Calculated properties

BiYO4 [P2_1/c], electrons as charge carriers by r²SCAN+SOC => Seebeck coefficient α for a doping density of 1e+18/cm³ at 600 K -485 μV K⁻¹, Seebeck coefficient α for a doping density of 1e+19/cm³ at 600 K -290 μV K⁻¹, Seebeck coefficient α for a doping density of 1e+20/cm³ at 600 K -122 μV K⁻¹, Seebeck coefficient α for a doping density of 1e+21/cm³ at 600 K -42 μV K⁻¹
koechlinite (MoBi2O6), electrons as charge carriers by HSE06+SOC => Seebeck coefficient α for a doping density of 1e+18/cm³ at 600 K -676 μV K⁻¹, Seebeck coefficient α for a doping density of 1e+19/cm³ at 600 K -478 μV K⁻¹, Seebeck coefficient α for a doping density of 1e+20/cm³ at 600 K -284 μV K⁻¹, Seebeck coefficient α for a doping density of 1e+21/cm³ at 600 K -109 μV K⁻¹
ULi6O6 [R-3m], mobile holes (h⁺) by HSE06+SOC => Seebeck coefficient α for a doping density of 1e+18/cm³ at 600 K 732 μV K⁻¹, Seebeck coefficient α for a doping density of 1e+19/cm³ at 600 K 534 μV K⁻¹, Seebeck coefficient α for a doping density of 1e+20/cm³ at 600 K 339 μV K⁻¹, Seebeck coefficient α for a doping density of 1e+21/cm³ at 600 K 166 μV K⁻¹
Al3BC [P63/mmc], electrons by HSE06+SOC => Seebeck coefficient α for a doping density of 1e+18/cm³ at 600 K -532 μV K⁻¹, Seebeck coefficient α for a doping density of 1e+19/cm³ at 600 K -336 μV K⁻¹, Seebeck coefficient α for a doping density of 1e+20/cm³ at 600 K -157 μV K⁻¹, Seebeck coefficient α for a doping density of 1e+21/cm³ at 600 K -58 μV K⁻¹